First-principles data

formula	symmetry	theory	result
Zr3Te2Se	R32	r2SCAN+SOC	cell volume (hexagonal axes, 18 atoms) 412.7 Å³
Hf2FePtSb2	No. 122	DFT-r2SCAN	cell volume 476.6 Å³; number of formula units Z 4